HfAuIn (F-43m) / PBEsol / lowest optical phonon at the zone centre (negative if imaginary) 138.0 cm⁻¹ / birefringence (extraordinary less ordinary index) 0.000
Ag1 Al1 Ta2 (I4/mmm) / LDA / lowest optical phonon at the zone centre (negative if imaginary) 119.4 cm⁻¹
Al4 Ni1 Pt1 Rh2 (R-3m) / HSE06 / lowest optical phonon at the zone centre (negative if imaginary) 90.90 cm⁻¹
Be1 Se4 Zn3 (I-42m) / HSE06 / lowest optical phonon at the zone centre (negative if imaginary) 81.03 cm⁻¹
Sc2RuNi (P4/mmm), at 20 GPa / PBEsol / lowest optical phonon at the zone centre (negative if imaginary) 170.4 cm⁻¹
ordered ReS0.5SeTe0.5 (P-1) / rVV10 / lowest optical phonon at the zone centre (negative if imaginary) 101.9 cm⁻¹
Al4 Ir6 Ta1 V1 (I4/mmm), uniaxial strain ∥ [001]: -1.2% / PBEsol / lowest optical phonon at the zone centre (negative if imaginary) 89.70 cm⁻¹
Ca2Zn2Al (Immm) / r²SCAN / lowest optical phonon at the zone centre (negative if imaginary) 99.42 cm⁻¹
Ag1 Ba1 La1 S3 (Cmcm), under uniaxial strain of +3% in the [001] direction, other dimensions fixed / PBEsol / lowest optical phonon at the zone centre (negative if imaginary) 47.89 cm⁻¹
Sr2N2Cl (C2/c), -3% biaxial strain in the (001) plane / PBEsol / lowest optical phonon at the zone centre (negative if imaginary) 88.85 cm⁻¹
Ba1 Mn1 O6 W1 (P312), uniaxial strain ∥ [11-20]: -1% / HSE06 / lowest optical phonon at the zone centre (negative if imaginary) 73.52 cm⁻¹
Ni6 Sn1 V1 (P4/mmm) / HSE06 / lowest optical phonon at the zone centre (negative if imaginary) 120.4 cm⁻¹
Fe1 In5 (I4/mcm) / PBEsol / lowest optical phonon at the zone centre (negative if imaginary) 36.74 cm⁻¹
In3GaAs4 (P-4m2), on the lattice of In3GaSb4 / PBEsol / lowest optical phonon at the zone centre (negative if imaginary) 46.41 cm⁻¹
Cu2 Pt1 (Fm-3m) / r²SCAN / lowest optical phonon at the zone centre (negative if imaginary) 171.3 cm⁻¹
SrGeS2 (Pm) / PET-OMat-S (machine-learned potential) / lowest optical phonon at the zone centre (negative if imaginary) 87.82 cm⁻¹